First-principles data

r²SCAN with spin–orbit coupling run on orthorhombic Ti2Mg2BaO7 (space group Imm2, no. 44), p-type conduction finished: max. power factor/τ (T = 300 K) = 14 ×10¹⁰ W/(m K² s), max. power factor/τ (T = 600 K) = 27 ×10¹⁰ W/(m K² s), max. power factor/τ (T = 900 K) = 39 ×10¹⁰ W/(m K² s)